- CaNi4B [P6/mmm]: PBEsol G 69 GPa, modulus of elasticity 181 GPa
- Ti2Ta3B6 [Cmmm]: r²SCAN G 233 GPa, modulus of elasticity 545 GPa, lateral contraction ratio ν 0.17, ρ 10.3 g cm⁻³, bulk modulus of elasticity 276 GPa, universal anisotropy index A^U 0.09
- Co2Ti3P6TeO24 [R3]: r2SCAN+U G 55.6 GPa, modulus of elasticity 141 GPa, lateral contraction ratio ν 0.27, ρ 3.57 g cm⁻³, bulk modulus of elasticity 97.2 GPa, universal anisotropy index A^U 0.24
- MgGeTeO6 [P-31c]: r²SCAN G 79 GPa, modulus of elasticity 199 GPa